Simulation summary

compound & space group & functional & remark & result \\
\hline
Cs$_{2}$Sr$_{2}$(CO$_{3}$)$_{3}$ & I2$_{1}$3, no. 199 & r²SCAN & signs depend on the cell's orientation & second-harmonic coefficient (d14) 0.03 pm/V \\
BaGaAsO & P6$_{3}$mc, no. 186 & r²SCAN & signs depend on the cell's orientation & second-harmonic coefficient (d31) -1.51 pm/V; second-harmonic coefficient (d33) -1.26 pm/V \\
SrBi$_{2}$SnO$_{6}$ & R3, no. 146 & r²SCAN & signs depend on the cell's orientation & second-harmonic coefficient (d31) 6.10 pm/V; second-harmonic coefficient (d33) 3.60 pm/V; second-harmonic coefficient (d22) 2.71 pm/V; second-harmonic coefficient (d11) 2.51 pm/V \\
Ba$_{2}$MgGe$_{2}$O$_{7}$ & P$\bar{4}$2$_{1}$m, no. 113 & r²SCAN & signs depend on the cell's orientation & second-harmonic coefficient (d14) 0.05 pm/V \\
Zn$_{2}$SiS$_{4}$ & I$\bar{4}$2m, no. 121 & r²SCAN & signs depend on the cell's orientation & second-harmonic coefficient (d14) 11.6 pm/V \\
Zn2SnGeN4 & Pmn21 & r²SCAN & signs depend on the cell's orientation & second-harmonic coefficient (d31) 3.95 pm/V; second-harmonic coefficient (d32) 0.79 pm/V; second-harmonic coefficient (d33) 0.57 pm/V \\
HgZn$_{3}$Te$_{4}$ & Pmn2$_{1}$, no. 31 & r²SCAN & signs depend on the cell's orientation & second-harmonic coefficient (d33) 103 pm/V; second-harmonic coefficient (d31) -42.0 pm/V; second-harmonic coefficient (d32) -38.9 pm/V \\
CrO$_{3}$ & Ama2, no. 40 & r²SCAN & signs depend on the cell's orientation & second-harmonic coefficient (d31) 9.29 pm/V; second-harmonic coefficient (d32) 0.68 pm/V; second-harmonic coefficient (d33) -0.32 pm/V \\
Ag$_{2}$BeGeSe$_{4}$ & I$\bar{4}$, no. 82 & r²SCAN & signs depend on the cell's orientation & second-harmonic coefficient (d14) 66.1 pm/V; second-harmonic coefficient (d31) 47.4 pm/V \\
P$_{2}$TeSe$_{6}$ & R3, no. 146 & r²SCAN & signs depend on the cell's orientation & second-harmonic coefficient (d22) -71.1 pm/V; second-harmonic coefficient (d33) 66.3 pm/V; second-harmonic coefficient (d31) 11.5 pm/V; second-harmonic coefficient (d11) 3.19 pm/V \\
La2Mo3O12 & P-421m & r²SCAN & signs depend on the cell's orientation & second-harmonic coefficient (d14) 1.92 pm/V \\
NaCaSiO$_{3}$(OH) & P2$_{1}$, no. 4 & r²SCAN & signs depend on the cell's orientation & second-harmonic coefficient (d23) -0.31 pm/V; second-harmonic coefficient (d16) -0.24 pm/V; second-harmonic coefficient (d22) 0.14 pm/V; second-harmonic coefficient (d14) -0.09 pm/V \\